Simulation summary

orthorhombic Ge1 Sn1 [Fmmm, #69] by MS2 => volume of the conventional unit cell 362.1 Å³, number of formula units Z 8
SnGe5Si [P-1] by r²SCAN => unit cell volume (42 atoms) 1005 Å³
trigonal B16 H1 Ti8 [P3m1, #156] by r²SCAN => unit cell volume (25 atoms) 206.2 Å³, volume per atom 8.250 Å³
orthorhombic ordered Si0.5Ge0.5 [Pmma, #51] by PBE => conventional cell volume (4 atoms) 88.32 Å³
orthorhombic Cu2 Na4 P1 Sb1 [Amm2, #38] by r²SCAN => cell volume 350.7 Å³, number of formula units Z 2
monoclinic As3 P1 Si2 Zn2 [C2, #5] by r²SCAN => volume of the unit cell 332.5 Å³, number of formula units Z 2
bcc Ba by mBEEF => volume of the unit cell 133.6 Å³, number of atoms in the cell 2, volume per atom 66.78 Å³
hexagonal Au4 Sn1 Y1 [P6/mmm, #191] by PBEsol => cell volume 120.3 Å³, number of formula units Z 1
trigonal As4 Au2 Ba3 Zn2 [P-3m1, #164] by r²SCAN => cell volume 289.2 Å³, number of atoms in the cell 11, volume per atom 26.29 Å³
tetragonal Al1 O3 Sc1 [I4/mcm, #140] by LDA => cell volume V 181.0 Å³, number of atoms in the cell 20
Ca2AsBr [R-3m] by LDA => volume of the unit cell (hexagonal axes, 12 atoms) 313.3 Å³
tetragonal CsO2 by PET-MAD-S 1.6 (machine-learned potential) => cell volume (Z = 2) 136.5 Å³, volume per atom 22.75 Å³
trigonal Fe1 Ir1 P2 Ru1 [P3m1, #156] by r²SCAN => unit cell volume 65.40 Å³, number of atoms in the cell 5
triclinic Co2 Y13 [P-1, #2] by r²SCAN => cell volume (Z = 1) 458.6 Å³, volume per atom 30.57 Å³
orthorhombic In1 Li1 Se2 [Pna21, #33] by r²SCAN => unit cell volume (16 atoms) 421.7 Å³
YSc3S8 [P1] by optPBE-vdW => unit-cell volume (Z = 1) 249.7 Å³
tetragonal Cu1 Te1 [P4/nmm, #129] by r2SCAN+rVV10 => volume of the unit cell 90.68 Å³, number of atoms in the cell 4
MgTa2O6 [P42/mnm] by r2SCAN+rVV10 => conventional cell volume (18 atoms) 203.6 Å³
orthorhombic Au1 K1 Se1 [Cmcm, #63] by r2SCAN+rVV10 => conventional cell volume 342.4 Å³, number of formula units Z 4, volume per atom 28.53 Å³
TiGe [P21/m] by PBEsol => cell volume (4 atoms) 62.51 Å³
tetragonal Al3 Ge1 Re2 [P4mm, #99] by PBE => unit-cell volume 87.48 Å³, number of formula units Z 1, volume per atom 14.58 Å³
hexagonal As1 La1 Zn1 [P63/mmc, #194] by optB88-vdW => conventional cell volume (Z = 2) 140.1 Å³, volume per atom 23.34 Å³
trigonal Ba1 Na1 O4 P1 [P3m1, #156] by PBE => conventional cell volume (Z = 2) 204.5 Å³
Sn2Ge2AsS2Cl [Pm] by LDA => unit cell volume (8 atoms) 177.6 Å³, volume per atom 22.20 Å³
L12 AuAg3 [Pm-3m] by rev-vdW-DF2 => cell volume (4 atoms) 69.80 Å³
tetragonal Ca2 Ga1 O6 Ta1 [I4/m, #87] by SevenNet-0 (machine-learned potential) => cell volume V (20 atoms) 237.8 Å³
Ba2SrS3 [P-3m1] by HSE06 => cell volume V 186.1 Å³, number of formula units Z 1, volume per atom 31.02 Å³
sphalerite-type CdSe by HSE06 => unit cell volume (8 atoms) 232.1 Å³
hexagonal Cu1 Sn1 Y1 [P63mc, #186] by r²SCAN => cell volume V (Z = 2) 129.0 Å³
rhombohedral Al1 F6 Rh1 [R-3, #148] by r2SCAN+D3(BJ)-ATM => unit-cell volume (hexagonal axes) 263.4 Å³, number of formula units Z 3, volume per atom 10.98 Å³
orthorhombic Au1 Nb1 Pt1 [Cmcm, #63] by SevenNet-l3i5 (machine-learned potential) => volume of the unit cell 203.5 Å³, number of formula units Z 4
monoclinic Cs1 H1 I1 O1 Rb1 [Cm, #8] by PBEsol => volume of the unit cell 313.8 Å³, number of formula units Z 2